compound & symmetry & functional & energy offset between the first and second valence bands [eV] \\
\hline
Mo3ThK2O12 & C2/c, #15 & DFT-r2SCAN & 0.00 \\
VLiF6 & C2/m, #12 & DFT-r2SCAN & 0.07 \\
C10H9BrO2 & P-1 & r2SCAN+rVV10 & 0.02 \\
RbNaLiP & R3m & r2SCAN+rVV10 & 0.00 \\
BeCd3Te4 & P-43m, #215 & r2SCAN+rVV10 & 0.00 \\
BaFrSbS4 & P2_1/m, #11 & r2SCAN+rVV10 & 0.09 \\
Li2GeWO6 & R3 & DFT-r2SCAN & 0.00 \\
Zn2NBr & Pnma & DFT-r2SCAN & 0.00 \\